First-principles data

At the r2SCAN level, Pd8SiAs2 in C2/m, monoclinic shows a ρλ along the worst axis of 22.2 ×10⁻¹⁶ Ω m². At the r2SCAN level, YPdAs2 in I4/mmm, tetragonal shows a ρλ along the worst axis of 27.8 ×10⁻¹⁶ Ω m². According to r2SCAN, Ti2Ta8Ru in C2/m, monoclinic has a ρλ along the worst axis of 11.7 ×10⁻¹⁶ Ω m². At the r2SCAN level, La3Pt4In4 in Immm, orthorhombic shows a ρλ along the worst axis of 30.9 ×10⁻¹⁶ Ω m². According to r2SCAN, Ca8RhPd2 in Cm has a ρλ along the worst axis of 39.9 ×10⁻¹⁶ Ω m². According to r2SCAN, CaLaPdSi3 in Fmmm, orthorhombic has a ρλ along the worst axis of 85.1 ×10⁻¹⁶ Ω m². According to r2SCAN, Zr4Ni3Pt in Pmm2, orthorhombic has a ρλ along the worst axis of 22.0 ×10⁻¹⁶ Ω m². According to r2SCAN, Hf2Ni9Te in P4/mmm, tetragonal has a ρλ along the worst axis of 257 ×10⁻¹⁶ Ω m². At the r2SCAN level, LaMg3Ag2 in P6/mmm shows a ρλ along the worst axis of 16.9 ×10⁻¹⁶ Ω m². According to r2SCAN, Mg4ZnGa3 in P4/mmm has a ρλ along the worst axis of 9.66 ×10⁻¹⁶ Ω m². According to r2SCAN, Mg12IrIn6 in R-3, rhombohedral has a ρλ along the worst axis of 22.1 ×10⁻¹⁶ Ω m². At the r2SCAN level, Mn2Fe3Ge in I41/amd, tetragonal shows a ρλ along the worst axis of 23.0 ×10⁻¹⁶ Ω m². At the r2SCAN level, Ba2Sn8Sb in P-1, triclinic shows a ρλ along the worst axis of 39.4 ×10⁻¹⁶ Ω m². According to r2SCAN, SrAuZn2Si in I4mm, tetragonal has a ρλ along the worst axis of 16.8 ×10⁻¹⁶ Ω m². According to r2SCAN, Mg7Zn2Al2 in C2/m, monoclinic has a ρλ along the worst axis of 15.0 ×10⁻¹⁶ Ω m². According to r2SCAN, Y4Pt2Zn in R-3m, rhombohedral has a ρλ along the worst axis of 20.3 ×10⁻¹⁶ Ω m². According to r2SCAN, Hf2PtAu3 in P4mm, tetragonal has a ρλ along the worst axis of 182 ×10⁻¹⁶ Ω m². According to r2SCAN, NbRhZn in P-62m, hexagonal has a ρλ along the worst axis of 17.3 ×10⁻¹⁶ Ω m². According to r²SCAN+rVV10, Na2Mn2USe6 in C2/m, monoclinic has a ρλ along the worst axis of 781 ×10⁻¹⁶ Ω m² and a transport spin polarisation of 100 %. At the r2SCAN level, Ag5Au5Zn2 in C2/m shows a ρλ along the worst axis of 12.4 ×10⁻¹⁶ Ω m². At the r2SCAN level, Ni12AlSn3 in P4/mmm shows a ρλ along the worst axis of 50.8 ×10⁻¹⁶ Ω m² and a transport spin polarisation of 25 %. At the r2SCAN level, CaTiIr2Si in I-4m2, tetragonal shows a ρλ along the worst axis of 15.9 ×10⁻¹⁶ Ω m². According to r2SCAN, ordered Mg7Ga0.5Al0.5 in Amm2, orthorhombic has a ρλ along the worst axis of 13.3 ×10⁻¹⁶ Ω m². According to r2SCAN, Fe5Te4 in C2/m, monoclinic has a ρλ along the worst axis of 51.4 ×10⁻¹⁶ Ω m². At the r2SCAN level, FeNi2Pt6 in P42/mnm, tetragonal shows a ρλ along the worst axis of 11.5 ×10⁻¹⁶ Ω m² and a transport spin polarisation of -2 %. According to r2SCAN, MgPd12Bi3 in P4/mmm, tetragonal has a ρλ along the worst axis of 62.9 ×10⁻¹⁶ Ω m². According to r2SCAN, ScZnAl in Imma, orthorhombic has a ρλ along the worst axis of 11.9 ×10⁻¹⁶ Ω m². According to r2SCAN, Zr2CuAg in Pmma, orthorhombic has a ρλ along the worst axis of 14.9 ×10⁻¹⁶ Ω m². According to r2SCAN, TmIrSn in P-62m, hexagonal has a ρλ along the worst axis of 25.4 ×10⁻¹⁶ Ω m². At the r²SCAN+rVV10 level, Y2Bi2O in C2/m, monoclinic shows a ρλ along the worst axis of 161 ×10⁻¹⁶ Ω m². According to r2SCAN, SrPd2AsH in Cmcm, orthorhombic has a ρλ along the worst axis of 36.3 ×10⁻¹⁶ Ω m². At the r2SCAN level, Zr3Zn5 in Cmmm, orthorhombic shows a ρλ along the worst axis of 20.9 ×10⁻¹⁶ Ω m².